Calculated properties

When LiNiPO4 (Cmcm) is calculated with r2SCAN+U, the conventional cell volume (Z = 4) is 267.4 Å³ and the volume per atom is 9.550 Å³.
We ran PBEsol on Ag2Te3 (Immm, no. 71) and found that its unit cell volume (10 atoms) is 276.2 Å³.